DFT results

Calculations on Ca4O3F2 (#12) with r2SCAN meta-GGA yield an εs of 9.0.
With r2SCAN+U and HSE06, we obtain for Ni3Mg5O8 (#166) an εs of 10.1.
Calculations on double perovskite MoZnSr2O6 (#87) with r2SCAN meta-GGA yield an εs of 34.5.
Calculations on GaScO3 (#185) with r2SCAN meta-GGA yield an εs of 14.8.
With DFT (PBEsol), we obtain for monoclinic Ga2S3 (external pressure of 8 GPa) an εs of 11.2. In the lab, Ga2S3 (γ, F-43m) at ambient pressure shows a static permittivity of 7.5 (298 K, infrared reflectivity).
Calculations on Al2GaPAs2 (#44) ((100)-plane biaxial strain: -1%) with DFT (PBEsol) yield an εs of 12.0.
Calculations on Ag2Ba2AsP (#187) with r2SCAN and r2SCAN+rVV10 yield an εs of 21.6.
Calculations on HgCs2ClBr3 (#71) with r2SCAN meta-GGA yield an εs of 10.1.
With r2SCAN, with HSE06's ε∞, we obtain for Mn3Ca2O8 (#12) an εs of 13.6.
With DFT (PBEsol), we obtain for ordered Rb0.2Cs0.8F (#12) an εs of 9.4.
With DFT (PBEsol), we obtain for Be4Si3CN8 (#5) ([001] axis strained uniaxially by -1.2%) an εs of 8.8.
With N12, we obtain for CuLuO2 (#166) an εs of 10.1.
Calculations on bixbyite In2O3 (#206) ((001)-plane biaxial strain: +1.2%) with DFT (PBEsol) (remark: doubtful) yield an εs of 11.7.
With r2SCAN meta-GGA, we obtain for Na3ScCl6 (P21/c) an εs of 10.0.
Calculations on Mo3Se2S4 (#156) with r2SCAN and r2SCAN+rVV10 yield an εs of 11.8.
Calculations on Ca10V3O24P3F2 (#174) with r2SCAN meta-GGA yield an εs of 10.2.
Calculations on MgPb2SSe2 (Cmc21) with r2SCAN meta-GGA yield an εs of 44.0.
With PBE+D3, we obtain for double perovskite TaAlCa2O6 an εs of 22.0. Measurements on Ca(Al0.5Ta0.5)O3 (alloy, perovskite, P21/c) find a static permittivity of 20 (ceramic, microwave frequency).
With DFT (PBEsol), we obtain for FrCs3Cl4 (Cmmm) an εs of 6.2.
With DFT (PBEsol), we obtain for ScInAl2N4 (P3m1) (-3% uniaxial strain along [0001]) an εs of 11.0.
With DFT (PBEsol), we obtain for half-Heusler SnCoTa an εs of 31.0.
With r2SCAN+U and HSE06, we obtain for CoRh2O4 (Fd-3m) an εs of 10.1.
Calculations on ZnC4H4SeS3 (#1) with DFT (PBEsol) yield an εs of 5.0.
Calculations on monazite-type LaAsO4 (P21/c) with HSE06 hybrid DFT yield an εs of 13.2.